compound; space group; system; functional; remark; result
alpha-quartz SiO2; P3221; Zr on Si's site next to a vacancy of Si; HSE06; "Zr_Si–v_Si(-2) can rearrange into a lower defect; Zr_Si–v_Si(-2) may not be converged; Zr_Si–v_Si can rearrange into a lower defect"; "metastable triple acceptor level (3−/2−) above E_v 6.21 eV; metastable triple acceptor level (3−/2−) below E_c 1.57 eV"
Hf2Pd4In3; P-3m1; -; r²SCAN; -; "lightness in the CIE L*a*b* color space 73; a* 0.00; b* coordinate in CIELAB colour space 2; CIELAB chroma C* 2"
MgPdZn6; C2/m; -; r²SCAN; -; "optical absorption per unit volume of a small spherical particle in water between 400 and 700 nm 10 μm²/μm³; optical absorption per unit volume of a small spherical particle in water between 700 and 1350 nm 3.3 μm²/μm³"
Sr2Zn; I4/mmm; -; SevenNet-l3i5 (machine-learned potential); -; formation energy from the elements -0.15 eV/atom